Task: estimate the r2SCAN+rVV10 result for HoErNCl3 (C2/m) (remark: 4f levels left out).
Answer: distance to the convex hull 1 meV atom⁻¹ and crystallographic density D_x 5.81 g/cm³

Q: What does r2SCAN+rVV10 give for TlScCl4 (P2/c)?
A: The distance to the convex hull is 47 meV atom⁻¹, the cohesive energy per atom is 4.03 eV/atom, the crystallographic density D_x is 3.72 g/cm³ and the DFT+SOC formation energy is -2.026 eV/atom.

Task: estimate the r2SCAN+rVV10 result for RbNaVTe3 (Cmcm).
Answer: distance to the convex hull 101 meV atom⁻¹, cohesive energy per atom 3.18 eV/atom, crystallographic density D_x 4.13 g/cm³ and DFT+SOC formation energy -0.772 eV/atom

Q: What does r2SCAN meta-GGA give for Ba4MnPu3O12 (Fmm2)?
A: The distance to the convex hull is 75 meV atom⁻¹, the cohesive energy per atom is 5.85 eV/atom, the crystallographic density D_x is 7.99 g/cm³ and the DFT+SOC formation energy is -3.131 eV/atom.

Q: What does r2SCAN meta-GGA give for K2Mg2(SO4)3 (P213)?
A: The distance to the convex hull is 0.0 meV atom⁻¹, the cohesive energy per atom is 4.65 eV/atom and the crystallographic density D_x is 2.82 g/cm³.
Experiment gives it a density of 2.828 g/cm³ (langbeinite).

Q: What does r2SCAN meta-GGA give for Li3AlH6 (P21/c)?
A: The distance to the convex hull is 11 meV atom⁻¹, the cohesive energy per atom is 2.56 eV/atom and the crystallographic density D_x is 1.09 g/cm³.
Measurements on Li3AlH6 (R-3) find a density of 1.02 g/cm³.

Task: estimate the r2SCAN+U result for Sr2RhPuO6 (P21/c).
Answer: distance to the convex hull 10 meV atom⁻¹ and crystallographic density D_x 7.54 g/cm³

Task: estimate the r2SCAN+U result for KPb2UBr8 (P2/m).
Answer: distance to the convex hull 40 meV atom⁻¹ and crystallographic density D_x 4.81 g/cm³

Task: estimate the r2SCAN+rVV10 result for C16H12 (P21/c).
Answer: distance to the convex hull 252 meV atom⁻¹, cohesive energy per atom 5.29 eV/atom and crystallographic density D_x 1.30 g/cm³

Q: What does r2SCAN meta-GGA give for Mg7Si2O8(OH)6 (P63)?
A: The distance to the convex hull is 0.0 meV atom⁻¹, the cohesive energy per atom is 5.05 eV/atom and the crystallographic density D_x is 2.98 g/cm³.
Measurements on Mg7Si2O8(OH)6 (P63) find a density of 2.96 g/cm³ (phase A).

Q: What does r2SCAN meta-GGA give for Fr2In2(Te4O10)(TeO3)2 (P-1)?
A: The distance to the convex hull is 0.0 meV atom⁻¹, the crystallographic density D_x is 5.78 g/cm³ and the DFT+SOC formation energy is -1.368 eV/atom.

Q: What does r2SCAN+rVV10 give for La3ONTe2 (Pnma)?
A: The distance to the convex hull is 12 meV atom⁻¹, the cohesive energy per atom is 6.04 eV/atom, the crystallographic density D_x is 6.19 g/cm³ and the DFT+SOC formation energy is -2.417 eV/atom.